Calculated properties

r²SCAN+rVV10 and r²SCAN gives Hf₂S₃Se₃ in Pm a ⟨ħω_LO⟩ of 27 meV. r²SCAN+rVV10 and r²SCAN predicts that SiP2S6 in R3 has a ⟨ħω_LO⟩ of 42 meV. r²SCAN+rVV10 and r²SCAN gives In₂MgSe₂Te₂ in C2 a ⟨ħω_LO⟩ of 24 meV. r²SCAN+rVV10 and r²SCAN predicts that Mg4CdSe5 in P3m1 has a ⟨ħω_LO⟩ of 37 meV.